tetragonal SrNiGe3 (I4mm) / r²SCAN / Bader partial charge averaged over Sr sites: 1.37 e / Bader partial charge averaged over Ni sites: -0.42 e / Bader partial charge averaged over Ge sites: -0.32 e
tetragonal Ti2VO6 (P4_2/mnm) / r2SCAN+U / Bader partial charge averaged over Ti sites: 2.42 e / Bader partial charge averaged over V sites: 2.26 e / Bader partial charge averaged over O sites: -1.18 e
monoclinic BaTeO3 (P2_1/c) / r²SCAN / Bader partial charge averaged over Ba sites: 1.65 e / Bader partial charge averaged over Te sites: 2.23 e / Bader partial charge averaged over O sites: -1.29 e
orthorhombic YPt2Si (Cmcm) / r²SCAN / Bader partial charge averaged over Y sites: 1.80 e / Bader partial charge averaged over Pt sites: -1.24 e / Bader partial charge averaged over Si sites: 0.68 e
Tl3Mg2Cl7 (Cmmm) / r2SCAN+rVV10 / Bader partial charge averaged over Tl sites: 0.78 e / Bader partial charge averaged over Mg sites: 1.74 e / Bader partial charge averaged over Cl sites: -0.83 e
monoclinic Y2Sc3S6 (C2/m) / r²SCAN / Bader partial charge averaged over Y sites: 1.86 e / Bader partial charge averaged over Sc sites: 1.73 e / Bader partial charge averaged over S sites: -1.48 e
orthorhombic Rb2Zn2F7 (Cmmm) / r²SCAN / Bader partial charge averaged over Rb sites: 0.92 e / Bader partial charge averaged over Zn sites: 1.62 e / Bader partial charge averaged over F sites: -0.73 e
hexagonal MgMn3Ru3P4 (P-6m2) / r²SCAN / Bader partial charge averaged over Mg sites: 1.67 e / Bader partial charge averaged over Mn sites: 0.81 e / Bader partial charge averaged over Ru sites: -0.29 e / Bader partial charge averaged over P sites: -0.81 e
cubic Cs2NaScH6 (Fm-3m) / r²SCAN / Bader partial charge averaged over Cs sites: 0.76 e / Bader partial charge averaged over Na sites: 0.86 e / Bader partial charge averaged over Sc sites: 1.90 e / Bader partial charge averaged over H sites: -0.71 e
monoclinic Sc6Te3Se2S (C2/m) / r²SCAN / Bader partial charge averaged over Sc sites: 1.54 e / Bader partial charge averaged over Te sites: -1.33 e / Bader partial charge averaged over Se sites: -1.52 e / Bader partial charge averaged over S sites: -2.17 e
trigonal Rb2CuVBr6 (P-3m1) / r2SCAN+U+rVV10 / Bader partial charge averaged over Rb sites: 0.87 e / Bader partial charge averaged over Cu sites: 0.62 e / Bader partial charge averaged over V sites: 1.60 e / Bader partial charge averaged over Br sites: -0.66 e
MnP4O12 (Pbcn) / r2SCAN+U / Bader partial charge averaged over Mn sites: 2.16 e / Bader partial charge averaged over P sites: 3.87 e / Bader partial charge averaged over O sites: -1.47 e
rhombohedral SrPdInGa (R3m) / r²SCAN / Bader partial charge averaged over Sr sites: 1.38 e / Bader partial charge averaged over Pd sites: -1.04 e / Bader partial charge averaged over In sites: -0.20 e / Bader partial charge averaged over Ga sites: -0.14 e
MgFeTeO6 (P312) / r2SCAN+U / Bader partial charge averaged over Mg sites: 1.79 e / Bader partial charge averaged over Fe sites: 1.98 e / Bader partial charge averaged over Te sites: 3.44 e / Bader partial charge averaged over O sites: -1.20 e
orthorhombic Ca2ZnO3 (Immm) / r²SCAN / Bader partial charge averaged over Ca sites: 1.52 e / Bader partial charge averaged over Zn sites: 1.25 e / Bader partial charge averaged over O sites: -1.43 e
Mn2Pd3O8 (C2/m) / r2SCAN+U / Bader partial charge averaged over Mn sites: 1.60 e / Bader partial charge averaged over Pd sites: 1.48 e / Bader partial charge averaged over O sites: -0.96 e
monoclinic NiRu3P8 (P2/m) / r²SCAN / Bader partial charge averaged over Ni sites: 0.25 e / Bader partial charge averaged over Ru sites: 0.18 e / Bader partial charge averaged over P sites: -0.10 e
trigonal InGaVF6 (P312) / r2SCAN+U / Bader partial charge averaged over In sites: 0.99 e / Bader partial charge averaged over Ga sites: 2.18 e / Bader partial charge averaged over V sites: 1.62 e / Bader partial charge averaged over F sites: -0.80 e
La2GeSi (Pmc21) / r²SCAN / Bader partial charge averaged over La sites: 1.23 e / Bader partial charge averaged over Ge sites: -1.27 e / Bader partial charge averaged over Si sites: -1.19 e
Ir2Te2BrCl (Pmm2) / r2SCAN+rVV10 / Bader partial charge averaged over Ir sites: -0.03 e / Bader partial charge averaged over Te sites: 0.44 e / Bader partial charge averaged over Br sites: -0.34 e / Bader partial charge averaged over Cl sites: -0.49 e
La6Ru2PdBr3 (C2/m) / r2SCAN+rVV10 / Bader partial charge averaged over La sites: 1.33 e / Bader partial charge averaged over Ru sites: -1.88 e / Bader partial charge averaged over Pd sites: -1.66 e / Bader partial charge averaged over Br sites: -0.85 e
hexagonal Nb4SnB2P (P-6m2) / r²SCAN / Bader partial charge averaged over Nb sites: 1.26 e / Bader partial charge averaged over Sn sites: -0.63 e / Bader partial charge averaged over B sites: -1.59 e / Bader partial charge averaged over P sites: -1.23 e
trigonal Sb4PTe7 (P-3m1) / r2SCAN+rVV10 / Bader partial charge averaged over Sb sites: 0.55 e / Bader partial charge averaged over P sites: -0.11 e / Bader partial charge averaged over Te sites: -0.30 e
monoclinic Y4RuAu (C2/c) / r²SCAN / Bader partial charge averaged over Y sites: 1.28 e / Bader partial charge averaged over Ru sites: -2.48 e / Bader partial charge averaged over Au sites: -2.65 e
orthorhombic Ca3Mg9Zn2 (Immm) / r²SCAN / Bader partial charge averaged over Ca sites: 1.27 e / Bader partial charge averaged over Mg sites: 0.17 e / Bader partial charge averaged over Zn sites: -2.69 e
tetragonal CaY2Co (P4/mmm) / r²SCAN / Bader partial charge averaged over Ca sites: 1.00 e / Bader partial charge averaged over Y sites: 0.66 e / Bader partial charge averaged over Co sites: -2.20 e
rhombohedral Y3Cu2Al7 (R-3m) / r²SCAN / Bader partial charge averaged over Y sites: 1.46 e / Bader partial charge averaged over Cu sites: -1.88 e / Bader partial charge averaged over Al sites: -0.09 e
YMoGe (Pnma) / r²SCAN / Bader partial charge averaged over Y sites: 1.57 e / Bader partial charge averaged over Mo sites: -0.14 e / Bader partial charge averaged over Ge sites: -1.44 e
ZrTiZnAl (P4mm) / r²SCAN / Bader partial charge averaged over Zr sites: 0.84 e / Bader partial charge averaged over Ti sites: 0.94 e / Bader partial charge averaged over Zn sites: -0.98 e / Bader partial charge averaged over Al sites: -0.81 e
monoclinic SrLaMgTaO6 (Pc) / r²SCAN / Bader partial charge averaged over Sr sites: 1.62 e / Bader partial charge averaged over La sites: 2.16 e / Bader partial charge averaged over Mg sites: 1.76 e / Bader partial charge averaged over Ta sites: 2.96 e / Bader partial charge averaged over O sites: -1.42 e
BaSrZn4 (Imm2) / r²SCAN / Bader partial charge averaged over Ba sites: 1.08 e / Bader partial charge averaged over Sr sites: 1.30 e / Bader partial charge averaged over Zn sites: -0.60 e
tetragonal LaNi4Zn2 (I4/mmm) / r²SCAN / Bader partial charge averaged over La sites: 1.34 e / Bader partial charge averaged over Ni sites: -0.37 e / Bader partial charge averaged over Zn sites: 0.06 e